Calculated properties

[r2SCAN] Hf3InO (Pm-3m): volume of the unit cell = 88.40 Å³, number of formula units Z = 1
[BEEF-vdW] Ba4Pd4Li3AgZn4 (R3m): volume of the conventional unit cell (hexagonal axes) = 1235 Å³, number of atoms in the cell = 48, volume per atom = 25.72 Å³
[r2SCAN] LaScS3 (Pnma): volume of the unit cell = 457.0 Å³, number of atoms in the cell = 20, volume per atom = 22.85 Å³
[PET-OMAD-S (machine-learned potential)] CuPb2P3 (Imm2): conventional cell volume = 288.4 Å³, number of atoms in the cell = 12
[HSE06+D3] C4H6O2Te2 (P-1): conventional cell volume (28 atoms) = 378.6 Å³
[PBE] MgCd3S4 (Amm2): unit cell volume = 404.8 Å³, number of formula units Z = 2, volume per atom = 25.30 Å³
[PBEsol] Li2HfVO4 (P4/mmm): unit cell volume (Z = 1) = 73.11 Å³, volume per atom = 9.139 Å³
[PBEsol] Ti2Pt2SnPb (P-4m2): cell volume V = 119.5 Å³, number of atoms in the cell = 6, volume per atom = 19.91 Å³
[PBE] In6SbAs2P3 (P31m): volume of the unit cell (Z = 1) = 348.5 Å³
[r2SCAN] Ac2Ir2O7 (Fd-3m): unit-cell volume (Z = 8) = 1223 Å³
[r²SCAN+U] Ru2VO5 (Cc): unit cell volume (32 atoms) = 338.6 Å³
[Tersoff (force field)] Si3Ge5 (P-43m): cell volume V = 172.8 Å³, number of formula units Z = 1